DFT results

Crystal; Space group; Method; Result
BaNd2MnS5; #140; r2SCAN; "isochoric heat capacity (50 K) 75.6 J/(mol K); isochoric heat capacity (100 K) 144.9 J/(mol K); isochoric heat capacity (200 K) 194.4 J/(mol K); isochoric heat capacity (298 K) 209.7 J/(mol K); isochoric heat capacity (600 K) 220.5 J/(mol K); isochoric heat capacity (1000 K) 223.2 J/(mol K)"
Sn2Bi; #69; r²SCAN+rVV10; "energy above hull 99 meV/atom; cohesive energy 3.06 eV/atom; states at Fermi level 0.48 per eV per atom; unenhanced Sommerfeld coefficient 3.36 mJ/(mol K²); density 8.39 g/cm³; formation energy with spin-orbit coupling 0.103 eV/atom"
Mn2Sn; Pnma; r2SCAN; "energy above hull 47 meV/atom; cohesive energy 3.25 eV/atom; states at Fermi level 0.68 per eV per atom; unenhanced Sommerfeld coefficient 4.80 mJ/(mol K²); density 7.34 g/cm³; formation energy with spin-orbit coupling -0.012 eV/atom"
TiRuSb2O8; #38; PBEsol+DMFT; electronic heat capacity coefficient γ 11.29 mJ/(mol K²)